Computed values

compound  space group  functional  result
MnP-type IrSi  Pnma  r2SCAN  unit cell volume (8 atoms) 113.1 Å³
orthorhombic Nb3RuPt2  Pmma  r2SCAN  unit cell volume (Z = 2) 193.8 Å³
tetragonal SmCo2Si2  I4/mmm  r2SCAN  unit cell volume 149.0 Å³; number of formula units Z 2
rhombohedral Ti4C3  R3m  r2SCAN  unit cell volume (hexagonal axes) 243.4 Å³; number of formula units Z 3